Computed values

Formula, Symmetry, Functional, Result, lab value
intermetallic Mn₃Cu, No. 63, r2SCAN, shear modulus G 52 GPa; elastic modulus (E) 132 GPa, -
Ru2CrSi, Fm-3m, r2SCAN, shear modulus G 166 GPa; elastic modulus (E) 414 GPa, -
Y₄CO₃, No. 13, r2SCAN, shear modulus G 99.9 GPa; elastic modulus (E) 245 GPa; Poisson coefficient 0.23; density 5.95 g/cm³; inverse volume compressibility 149 GPa; universal anisotropy index A^U 0.10, -
intermetallic La₂Ir₂Zn₃, No. 12, r2SCAN, shear modulus G 35.4 GPa; elastic modulus (E) 94.9 GPa; Poisson coefficient 0.34; density 10.1 g/cm³; inverse volume compressibility 95.9 GPa; universal anisotropy index A^U 0.93, -
BiCu3S3, P212121, r2SCAN, shear modulus G 14 GPa; elastic modulus (E) 39 GPa, -
intermetallic Ni₃IrZn₄, No. 47, r2SCAN, shear modulus G 74.5 GPa; elastic modulus (E) 197 GPa; Poisson coefficient 0.32; density 10.8 g/cm³; inverse volume compressibility 185 GPa; universal anisotropy index A^U 2.4, -
ScIn₂Te₄ (scandium indium telluride), No. 166, r2SCAN+rVV10, shear modulus G 8 GPa; elastic modulus (E) 23 GPa, -
intermetallic Zr₂Mo₃Co, No. 194, r2SCAN, shear modulus G 51 GPa; elastic modulus (E) 141 GPa, -
cubic potassium niobate, -, r2SCAN, shear modulus G 125 GPa; elastic modulus (E) 310 GPa; Poisson coefficient 0.24; density 4.68 g/cm³; inverse volume compressibility 195 GPa; universal anisotropy index A^U 0.34, "density 4.634 g/cm³ (cubic perovskite, calculated from crystal structure); KNbO3 (perovskite, Amm2): bulk modulus 138 GPa"
sodium monouranate, No. 10, r2SCAN+rVV10, shear modulus G 25 GPa; elastic modulus (E) 61 GPa, -
Cr2FeB2, P4/mbm, r2SCAN, shear modulus G 211 GPa; elastic modulus (E) 507 GPa; Poisson coefficient 0.20; density 6.86 g/cm³; inverse volume compressibility 282 GPa; universal anisotropy index A^U 0.19, -
Ba2Ir2Al3, C2/m, r2SCAN, shear modulus G 35.2 GPa; elastic modulus (E) 91.1 GPa; Poisson coefficient 0.29; density 7.50 g/cm³; inverse volume compressibility 71.9 GPa; universal anisotropy index A^U 1.4, -